With r2SCAN+D3, we obtain for melt-quenched amorphous GeSbTeSe (atomic ratio Ge:Sb:Te:Se = 20:11:35.9:33.1) (remark: a learned potential made the glass) a formation energy of -0.073 eV/atom.

Calculations on melt-quenched amorphous Si–Sr–Sc–O–N (20 at.% Si, 10.6 at.% Sr, 10.2 at.% Sc, 46.2 at.% O and 13 at.% N) with r²SCAN (remark: a learned potential made the glass) yield a formation energy of -2.806 eV/atom.

Calculations on melt-quenched amorphous Si–La–O (23.3 at.% Si, 12 at.% La and 64.7 at.% O) with r²SCAN (remark: a learned potential made the glass) yield a formation energy of -3.209 eV/atom.

Calculations on amorphous Si68Y20Al12 oxynitride with 31% N with r²SCAN (remark: a learned potential made the glass) yield a formation energy of -2.469 eV/atom.

Calculations on melt-quenched amorphous Mg–Al–Si–O (22.5 at.% Mg, 14.7 at.% Al, 6.1 at.% Si and 56.7 at.% O) with r²SCAN (remark: a learned potential made the glass) yield a formation energy of -2.955 eV/atom.

Calculations on melt-quenched amorphous SiAsSe (atomic ratio Si:As:Se = 7:9:84) with r2SCAN+D3 (remark: a learned potential made the glass) yield a formation energy of -0.040 eV/atom.

With r²SCAN, we obtain for amorphous Si55Y45 oxynitride with 19% N (remark: a learned potential made the glass) a formation energy of -2.941 eV/atom.

Calculations on melt-quenched amorphous Si–Al–Ta–O–N (24.1 at.% Si, 7.9 at.% Al, 5.6 at.% Ta, 38.7 at.% O and 23.7 at.% N) with r²SCAN (remark: a learned potential made the glass) yield a formation energy of -2.136 eV/atom.